Computed values

titanium iron aluminum silicide Ti8Fe16AlSi7 in Fm-3m, No. 225, double counting: fixed, bands: pbesol, kelvin: 600; PBEsol+DMFT at 600 K with a fixed double counting; minimum of the magnetic-ion character at the VBM and at the CBM (DMFT, 0 if gapless or if the gap is set by a wide band) 0.00 %; electronic heat capacity coefficient by DMFT 35 mJ/(mol K²)